PBE0 predicts that Sr3HfTiO7 [I4mm] (+1.5% biaxial strain in the (110) plane) has a calculated lowest direct band-gap energy E_dir of 4.277 eV.
HSE06 gives K2Ac2Ti3O10 [I4/mmm] a calculated band-gap energy of 3.53 eV.